monoclinic Ni3Sn4(001) covered by oP10-CrB4(100) / r²SCAN+rVV10 / work of separation: 3.54 J/m² / shortest distance across: 2.52 Å / contact potential: -0.56 eV
monoclinic HfSe3(001) covered by tetragonal ZrO2(001) / r²SCAN+rVV10 / work of separation: 0.350 J/m² / shortest distance across: 3.18 Å / interface dipole: 0.780 eV
cubic NaCl(100) covered by monoclinic HfTe3(001) / r²SCAN+rVV10 (remark: this method failed a lab check: work of separation) / work of separation: 0.257 J/m²
rhombohedral YOF(0001) covered by orthorhombic YF3(101) / r²SCAN+rVV10 / work of separation: 0.823 J/m² / shortest distance across: 2.26 Å / interface dipole: 0.521 eV